Ta4Se3S5 (Cm)
functional: rVV10
mean distance from S to its 3 nearest neighbours: 2.498 Å
mean distance from Se to its 3 nearest neighbours: 2.633 Å

Ge7Si25 (P1), Ge vacancy, site 1a at 1.0 0.99 0.25
functional: r2SCAN with HSE06 band edges
remark: further charges may be stable
transition level above valence band (-1/-2): 0.93 eV
transition level below conduction band (-1/-2): 0.13 eV